Computed values

Ag₃Sr₂Zn₅ (Ibam, no. 72) / DFT-r2SCAN / hyperbolic spectral bandwidth Δ(ħω) 0.00 eV / mean imaginary part of the interband dielectric function from 800 to 2500 nm 48
Na2Cu2S3 (C2/m) / DFT-r2SCAN / hyperbolic spectral bandwidth Δ(ħω) 0.22 eV / mean imaginary part of the interband dielectric function from 800 to 2500 nm 4.0
GeN₂SiV₄ (P6̄m2, no. 187) / DFT-r2SCAN / hyperbolic spectral bandwidth Δ(ħω) 0.00 eV / mean imaginary part of the interband dielectric function from 800 to 2500 nm 56
Ca₅Pd₃ (I4/mcm, no. 140) / DFT-r2SCAN / hyperbolic spectral bandwidth Δ(ħω) 0.00 eV / mean imaginary part of the interband dielectric function from 800 to 2500 nm 33